DFT results

Task: estimate the HSE06 with spin–orbit coupling result for negative charge carriers (e⁻) in InGeTaO6 in P-31c.
Answer: Seebeck coefficient at 900 K (doping 1e+18 per cm³) -567 μV/K, Seebeck coefficient at 900 K (doping 1e+19 per cm³) -373 μV/K, Seebeck coefficient at 900 K (doping 1e+20 per cm³) -208 μV/K and Seebeck coefficient at 900 K (doping 1e+21 per cm³) -119 μV/K

Q: What does HSE06 hybrid DFT give for CoLi2Si2O6 in Fdd2?
A: The calculated band gap is 5.1 eV.

Q: What does r2SCAN+rVV10 with HSE06 band edges give for F-43m GaP(110) on P63mc AlN(11-20)?
A: The valence offset (film less substrate) is 2.16 eV and the conduction offset (film less substrate) is -1.27 eV.

Task: estimate the r2SCAN meta-GGA result for Fe2As3Se in Pm.
Answer: log moment slope with log volume 4.71 and hydrostatic bulk modulus 99.7 GPa

Q: What does HSE12s give for layered LiMoO2 in R-3m?
A: The lowest optical phonon at the zone centre (negative if imaginary) is 260.7 cm⁻¹.

Q: What does HSE06 hybrid DFT give for Co2BeO4 in Fd-3m (temperature: 300)?
A: The lattice thermal conductivity in its best direction at 300 K by the Boltzmann equation in HSE06 is 75.62 W/(m K), the mean lattice thermal conductivity with one isotope of each element at 300 K by the Boltzmann equation in HSE06 is 75.76 W/(m K), the share of the heat-carrying phonons' scattering that is by four-phonon collisions at 300 K by the Boltzmann equation in HSE06 is 1.9 %, the free path beyond which half of the heat is carried at 300 K by the Boltzmann equation in HSE06 is 108.8 nm, the lattice thermal conductivity along a at 300 K by the Boltzmann equation in HSE06 is 75.62 W/(m K) and the lattice thermal conductivity along b at 300 K by the Boltzmann equation in HSE06 is 75.62 W/(m K).

Q: What does r2SCAN+rVV10 give for Ba2RhCu in P63/mmc?
A: The nearest neighbours (Rh–Cu) is 2.52 Å and the nearest neighbours (Ba–Rh) is 3.24 Å.

Q: What does r2SCAN with spin–orbit coupling give for Ga2BaCl8 in P2/c?
A: The valence spin splitting is 0.00 meV, the valence spin splitting coefficient α is 0.00 eV Å, the conduction spin splitting is 0.00 meV and the conduction spin splitting coefficient α is 0.00 eV Å.